When the (110) surface of Fe2VAl (space group Fm-3m) (ending in Fe2VAl over Fe2VAl) is calculated with r2SCAN, the outward relaxation of surface Fe atoms relative to the slab center is -0.10 Å, the outward relaxation of surface V atoms relative to the slab center is -0.10 Å and the outward relaxation of surface Al atoms relative to the slab center is 0.16 Å.
When the (110) surface of zinc-blende CdSe (space group F-43m) (ending in CdSe over CdSe) is calculated with r2SCAN+rVV10, the outward relaxation of surface Cd atoms relative to the slab center is -0.53 Å and the outward relaxation of surface Se atoms relative to the slab center is 0.20 Å.
When ZnMo<sub>2</sub>O<sub>4</sub>(110) (space group Fd-3m, cubic) (terminated by a half layer of MoO<sub>2</sub>, with ZnMoO<sub>2</sub>, MoO<sub>2</sub> and ZnMoO<sub>2</sub> beneath) is calculated with r2SCAN+U, the outward relaxation of surface Mo atoms relative to the slab center is 0.26 Å.
We ran r2SCAN on a (100)-oriented surface of Hägg carbide (Fe<sub>5</sub>C<sub>2</sub>) (terminated by a half layer of Fe, with Fe and C beneath) and found that its outward relaxation of surface Fe atoms relative to the slab center is -0.14 Å.
We ran r2SCAN on the (110) surface of Ca5Ag2Ga (space group I4/mcm) (ending in half a plane of Ca4Ag2 over Ag) and found that its outward relaxation of surface Ca atoms relative to the slab center is -0.32 Å and its outward relaxation of surface Ag atoms relative to the slab center is -0.26 Å.
We ran r2SCAN on MoPt<sub>2</sub>(011) (space group Immm, orthorhombic) (Pt-terminated, with Mo beneath) and found that its outward relaxation of surface Pt atoms relative to the slab center is -0.06 Å.
We ran r2SCAN+rVV10 on AgBiP<sub>2</sub>S<sub>6</sub>(101) (space group P-1, triclinic) (AgS<sub>2</sub>-terminated, with Bi beneath) and found that its outward relaxation of surface S atoms relative to the slab center is 0.07 Å and its outward relaxation of surface Ag atoms relative to the slab center is -0.94 Å.
We ran r2SCAN+rVV10 on MgCdTe<sub>2</sub>(110) (space group Pmc2<sub>1</sub>, orthorhombic) (MgCdTe<sub>2</sub>-terminated, with MgCdTe<sub>2</sub> beneath) and found that its outward relaxation of surface Te atoms relative to the slab center is 0.23 Å, its outward relaxation of surface Mg atoms relative to the slab center is -0.66 Å and its outward relaxation of surface Cd atoms relative to the slab center is -0.70 Å.
When Au<sub>4</sub>Ga(110) (space group Cmmm, orthorhombic) (Au-terminated, with Au and Ga beneath) is calculated with r2SCAN, the outward relaxation of surface Au atoms relative to the slab center is -0.52 Å.
We ran r2SCAN on ScO(010) (space group Pmmn, orthorhombic) (terminated by a half layer of ScO, with O beneath) and found that its outward relaxation of surface O atoms relative to the slab center is -0.05 Å and its outward relaxation of surface Sc atoms relative to the slab center is -0.23 Å.
We ran r2SCAN on La<sub>2</sub>CF<sub>2</sub>(0001) (space group P-3m1, trigonal) (F-terminated, with La beneath) and found that its outward relaxation of surface F atoms relative to the slab center is -0.05 Å.
We ran r2SCAN on Y<sub>10</sub>RhAl<sub>3</sub>(10-11) (space group P6<sub>3</sub>/mmc, hexagonal) (terminated by a half layer of Y, with Y and 2 Al beneath) and found that its outward relaxation of surface Y atoms relative to the slab center is 0.10 Å.
When AgHg<sub>2</sub>AlTe<sub>4</sub>(001) (space group I-42m, tetragonal) (terminated by a half layer of Hg, with 2 Te beneath) is calculated with r2SCAN+rVV10, the outward relaxation of surface Hg atoms relative to the slab center is -1.42 Å.
We ran r2SCAN on SrAuSi<sub>3</sub>(100) (space group I4mm, tetragonal) (SrAuSi<sub>3</sub>-terminated, with SrAuSi<sub>3</sub> beneath) and found that its outward relaxation of surface Sr atoms relative to the slab center is -0.06 Å and its outward relaxation of surface Au atoms relative to the slab center is -0.28 Å.
We ran r2SCAN on ZrAu<sub>2</sub>(001) (space group I4/mmm, tetragonal) (Au-terminated, with Zr beneath) and found that its outward relaxation of surface Au atoms relative to the slab center is -0.05 Å.
We ran r2SCAN on SrLaMgTaO<sub>6</sub>(010) (space group Pc, monoclinic) (terminated by 2 O, with SrMgTaO beneath) and found that its outward relaxation of surface O atoms relative to the slab center is -0.23 Å.
We ran r2SCAN on a (10-1)-oriented surface of YO(OH) (space group P2<sub>1</sub>/m, monoclinic) (H-terminated, with O beneath) and found that its outward relaxation of surface H atoms relative to the slab center is 0.09 Å.
When Y<sub>5</sub>Ge<sub>4</sub>(110) (space group Cmce, orthorhombic) (terminated by a half layer of Y, with Y and Ge beneath) is calculated with r2SCAN, the outward relaxation of surface Y atoms relative to the slab center is -0.03 Å.
We ran r2SCAN on CaCuCrS<sub>3</sub>(001) (space group P2<sub>1</sub>/m, monoclinic) (S-terminated, with S and Cr beneath) and found that its outward relaxation of surface S atoms relative to the slab center is 0.02 Å.
We ran r2SCAN on Ce<sub>2</sub>N<sub>2</sub>Se(01-11) (space group P-3m1, trigonal) (N-terminated, with Ce beneath) and found that its outward relaxation of surface N atoms relative to the slab center is -0.25 Å.
When rhombohedral K<sub>2</sub>LiAlF<sub>6</sub>(01-12) (space group R-3m, rhombohedral) (K-terminated, with F beneath) is calculated with r2SCAN, the outward relaxation of surface K atoms relative to the slab center is -0.27 Å.
When Ba<sub>5</sub>SrO<sub>6</sub>(131) (space group C2/m, monoclinic) (Ba<sub>5</sub>SrO<sub>6</sub>-terminated, with Ba<sub>5</sub>SrO<sub>6</sub> beneath) is calculated with r2SCAN, the outward relaxation of surface Ba atoms relative to the slab center is 0.01 Å and the outward relaxation of surface Sr atoms relative to the slab center is -0.18 Å.
We ran r2SCAN+rVV10 on BaSrZn<sub>3</sub>(170) (space group Cmcm, orthorhombic) (Zn-terminated, with BaZn beneath) and found that its outward relaxation of surface Zn atoms relative to the slab center is -0.25 Å.
We ran r2SCAN on D019 Co<sub>3</sub>Pt(10-10) (Pt-terminated, with Co beneath) and found that its outward relaxation of surface Pt atoms relative to the slab center is -0.01 Å.
We ran r2SCAN on the (10-1) surface of Ca13Al14 (space group C2/m) (ending in 2 Ca over Ca) and found that its outward relaxation of surface Ca atoms relative to the slab center is -0.34 Å.
When the (401) surface of V2W5 (space group C2/m) (ending in V2W5 over V2W5) is calculated with r2SCAN, the outward relaxation of surface W atoms relative to the slab center is -0.05 Å and the outward relaxation of surface V atoms relative to the slab center is -0.08 Å.
When Sb<sub>2</sub>Se<sub>3</sub>(0001) (space group R-3c, rhombohedral) (Sb-terminated, with 3 Se beneath) is calculated with r2SCAN+rVV10, the outward relaxation of surface Sb atoms relative to the slab center is -0.59 Å.
We ran r2SCAN on ZrP<sub>2</sub>S<sub>6</sub>(101) (space group P4<sub>2</sub>/m, tetragonal) (terminated by 2 S, with S beneath) and found that its outward relaxation of surface S atoms relative to the slab center is -0.16 Å.
When orthorhombic perovskite TbRhO<sub>3</sub>(010) (terminated by a half layer of Rh, with O beneath) is calculated with r2SCAN, the outward relaxation of surface Rh atoms relative to the slab center is -0.24 Å.
When LuV<sub>2</sub>O<sub>6</sub>(001) (space group P-1, triclinic) (O-terminated, with O and V beneath) is calculated with r2SCAN+U, the outward relaxation of surface O atoms relative to the slab center is -0.12 Å.
When the (001) surface of TmNiGe (space group Pnma) (ending in Tm over NiGe) is calculated with r2SCAN, the outward relaxation of surface Tm atoms relative to the slab center is -0.24 Å.
We ran r2SCAN on Heusler Ni<sub>2</sub>MnIn(110) (Ni<sub>2</sub>MnIn-terminated, with Ni<sub>2</sub>MnIn beneath) and found that its outward relaxation of surface Ni atoms relative to the slab center is -0.17 Å, its outward relaxation of surface Mn atoms relative to the slab center is -0.01 Å and its outward relaxation of surface In atoms relative to the slab center is 0.30 Å.